{"formula": "rhombohedral Tl2ThU3O12", "sg": "R-3m", "xc": "r²SCAN", "uranium electric field gradient (Vzz) [×10²¹ V/m²]": -25.4, "ηQ(U)": 0.13}
{"formula": "monoclinic ordered Ca3SbAs0.5P0.5", "sg": "P21/c", "xc": "r²SCAN+rVV10", "valence-band hole effective mass at an angle of 3° to the reciprocal axis c* [m_e]": 0.44, "effective mass of holes in the b direction [m_e]": 0.94, "hole eff. mass (3° from a) [m_e]": 1.9}
{"formula": "monoclinic Na2TiOS2", "sg": "P21/c", "xc": "r²SCAN", "E above hull [meV per atom]": 0.0, "cohesive energy Ec [eV per atom]": 4.54, "calculated density [g/cc]": 2.35}
{"formula": "β-In0.5Ga1.5O3/β-In0.25Ga1.75O3 interface, coherently strained to (−201)-oriented β-In0.5Ga1.5O3", "xc": "a dielectric-dependent hybrid+SOC", "barrier height for electrons going from β-In0.5Ga1.5O3 to β-In0.25Ga1.75O3 [eV]": -0.019, "calculated energy gap of β-In0.5Ga1.5O3 [eV]": 4.421, "calculated energy gap of β-In0.25Ga1.75O3 [eV]": 4.521}
{"formula": "tetragonal Sr8Sb5S", "sg": "I-4", "xc": "r²SCAN+rVV10", "density of electronic states at εF [per eV per atom]": 0.52}
{"formula": "hexagonal CaGaSn", "sg": "P63/mmc", "xc": "r²SCAN+SOC", "remark": "The undoped crystal's own electrons and holes change the coefficient by 10 μV/K or more up to 10²⁰ per cm³ at 300 K, up to 10²⁰ at 600 K and up to 10²¹ at 900 K, and the second set's often at heavier doping and lower temperature too. Those values, of which some even have their sign reversed, hang on the overlap, and on giving electrons and holes the same relaxation time. r2SCAN can close a real gap. HSE06 gives these bands no gap", "Sa (undoped, 300 K) [μV/K]": -15, "Sa (undoped, 600 K) [μV/K]": -31, "Sa (undoped, 900 K) [μV/K]": -42, "Sc (undoped, 900 K) [μV/K]": -28}
{"formula": "orthorhombic ordered Cd0.5Hg0.5S", "sg": "Pmc21", "xc": "PET-OMAD-S (machine-learned potential)", "E_f [eV per atom]": -0.41}
{"formula": "hexagonal Rb6ZnS4", "sg": "P63mc", "xc": "r²SCAN+rVV10", "zinc electric field gradient (Vzz) [×10²¹ V/m²]": 0.135, "ηQ(Zn)": 0.00, "absolute value of the nuclear quadrupole coupling constant of zinc [MHz]": 0.398, "position of the highest-frequency peak in the zinc NQR spectrum [MHz]": 0.119}
{"formula": "orthorhombic CoGa2O4", "sg": "Imma", "case": "at 300 K", "xc": "r²SCAN+U", "lattice thermal conductivity along the a axis [W m-1 K-1]": 28, "lattice thermal conductivity along the b axis [W m-1 K-1]": 28, "κL along c [W m-1 K-1]": 28, "experiment": "CoGa2O4 (spinel, Fd-3m): thermal conductivity = 13.4 W/(m K) (single crystal, 298 K)"}
{"formula": "Pnma Ru2Si(010) on Fd-3m MgSc2S4(110)", "xc": "r²SCAN+rVV10 with HSE06 band edges", "remark": "this method failed a lab check: a barrier's change between two metals on one substrate", "barrier height ΦBn [eV]": 0.71, "barrier height ΦBp [eV]": 1.90}
{"formula": "Mg2SnSiP4", "sg": "I-4", "case": "electrons", "xc": "HSE06+SOC", "maximum power factor per unit relaxation time (PF/τ) at room temperature [×10¹⁰ W/(m K² s)]": 8.0, "maximum power factor per unit relaxation time (PF/τ) at 600 K [×10¹⁰ W/(m K² s)]": 30, "maximum power factor per unit relaxation time (PF/τ) at 900 K [×10¹⁰ W/(m K² s)]": 57}
{"formula": "Mg2ScSn3", "case": "(100) surface slab, about 9 Å thick ({110} on the underlying tetragonal axes), with Zn for the outermost Mg", "xc": "HISS", "calculated band gap Eg [eV]": 0.00}
{"formula": "tetragonal Cu2BeGeS4", "sg": "I-42m", "xc": "HSE06", "net magnetic moment μ [μ_B/atom]": 0.00}
{"formula": "layered perovskite La2Ti2O7", "sg": "P21", "xc": "r²SCAN", "remark": "signs depend on the cell's orientation", "Pockels coefficient r22 [pm/V]": -21.0, "Pockels coefficient r61 [pm/V]": -14.7, "Pockels coefficient r12 [pm/V]": -6.02, "Pockels coefficient r32 [pm/V]": -2.08, "Pockels coefficient r52 [pm/V]": -0.66, "Pockels coefficient r63 [pm/V]": -0.62}
{"formula": "tetragonal LiBiPd2O4", "sg": "P4/nmm", "xc": "r²SCAN", "bandgap pressure coefficient αP [meV/GPa]": -27.2, "calculated dE_g/d ln V [eV]": 2.21, "calculated slope of the minimum direct gap vs. ln(V/V0) [eV]": 1.00, "bulk modulus [GPa]": 81.4}
{"formula": "Mn3Ni", "sg": "Pm-3m", "xc": "PET-OMAD-S (machine-learned potential)", "mean atomic volume [Å^3/atom]": 10.2}